InGa2As3 (space group I-4m2)
functional: CHGNet 0.3.0 (machine-learned potential)
cell volume: 309.1 Å³
number of formula units Z: 2
volume per atom: 25.76 Å³

Mg4N4Sn (space group P-43m)
functional: PBE
cell volume: 124.3 Å³
number of formula units Z: 1

O6PbRuTe (space group P312)
functional: r2SCAN
cell volume (Z = 1): 128.4 Å³

Cd3Hg2Te5 (space group R3m)
functional: PBEsol
cell volume (hexagonal axes): 1031 Å³
number of atoms in the cell: 30
volume per atom: 34.38 Å³

bismuthinite (Bi2S3) (space group Pnma)
functional: rev-vdW-DF2
cell volume: 499.0 Å³
number of formula units Z: 4
volume per atom: 24.95 Å³

Rb2NaLiSe2 (space group P-4m2)
functional: PBEsol
cell volume: 169.9 Å³
number of formula units Z: 1

Pt3S4Se2 (space group C2/m)
functional: HSE06+D3(BJ)
cell volume: 323.4 Å³
number of atoms in the cell: 18

RbOH (space group P21/m)
functional: r2SCAN
cell volume: 100.7 Å³
number of formula units Z: 2

CaF5Fe (space group P21/c)
functional: r2SCAN+U
cell volume (28 atoms): 397.6 Å³

C4HfSi2Ta (space group P3m1)
functional: PET-OMat-S (machine-learned potential)
cell volume: 102.5 Å³
number of formula units Z: 1

B2 AuCs
functional: r2SCAN+rVV10
cell volume: 74.44 Å³
number of formula units Z: 1

GaNbO4 (space group F-43m)
functional: HSE06
cell volume: 595.0 Å³
number of formula units Z: 4

Cs2PdPt2S4 (space group C2/m)
functional: PET-MAD-S 1.6 (machine-learned potential)
cell volume (Z = 2): 493.3 Å³

Na2Rh (space group Fm-3m)
functional: optB88-vdW
cell volume: 301.6 Å³
number of formula units Z: 4
volume per atom: 25.13 Å³

HfCl2 (space group Fmm2)
functional: vdW-DF2
cell volume (12 atoms): 274.7 Å³

SiSe2 (space group I-42d)
functional: r2SCAN+rVV10
cell volume: 306.7 Å³
number of atoms in the cell: 12